First-principles data

According to MACE-MPA-0+D3(BJ) (machine-learned potential), ordered Ba0.5Sr0.5ZrO3 (Fm-3m, cubic) has a unit cell volume of 594.4 Å³ and a number of atoms in the cell of 40.

According to DFT-PBE, 2H-Si0.5Ge0.5 has a conventional cell volume of 88.27 Å³ and a number of atoms in the cell of 4.

According to AM05, cubic SrSnO3 (Pm-3m) has a volume of the unit cell (Z = 1) of 67.36 Å³.

At the DFT-r2SCAN level, AuLu3O6 (P-1, triclinic) shows a unit-cell volume (Z = 1) of 129.7 Å³.

At the DFT-r2SCAN level, GaTa(BO3)2 (R-3) shows a unit-cell volume (hexagonal axes, 30 atoms) of 368.4 Å³.

According to r2SCAN+rVV10, ZrZnCsTe3 (P2_1/m, monoclinic) has a volume of the unit cell (12 atoms) of 413.4 Å³.

At the DFT-HSE06 level, Be3N2 (Ia-3) shows a volume of the conventional unit cell (80 atoms) of 529.6 Å³ and a volume per atom of 6.620 Å³.

According to DFT-PBEsol, SnGeSTe (P4mm, tetragonal) has a unit cell volume of 104.2 Å³ and a number of formula units Z of 1.

At the DFT-r2SCAN level, Pd8TaTi5 (P4/mmm, tetragonal) shows a unit cell volume (14 atoms) of 217.8 Å³.

According to PET-MAD-S 1.6 (machine-learned potential), Y3LaPo4 (Pm-3m, cubic) has a unit cell volume (8 atoms) of 262.4 Å³.

At the DFT-PBE level, TaCuAgPt (Pmmm, orthorhombic) shows a unit cell volume (Z = 1) of 64.79 Å³.

At the r2SCAN+rVV10 level, TaCs2OI5 (I4mm, tetragonal) shows a conventional cell volume of 739.1 Å³, a number of atoms in the cell of 18 and a volume per atom of 41.06 Å³.

According to r2SCAN+rVV10, ZrSrGeO5 (C2/c, monoclinic) has a unit cell volume of 446.7 Å³ and a number of formula units Z of 4.

At the DFT-PBEsol level, Nb2TaTi (F-43m, cubic) shows a cell volume of 275.9 Å³, a number of atoms in the cell of 16 and a volume per atom of 17.24 Å³.

At the DFT-r2SCAN level, Sr2Pd6Sb (C2/m) shows a unit cell volume of 362.5 Å³, a number of atoms in the cell of 18 and a volume per atom of 20.14 Å³.

At the DFT-r2SCAN level, Ba5O6 (Cm, monoclinic) shows a unit cell volume of 444.8 Å³ and a number of atoms in the cell of 22.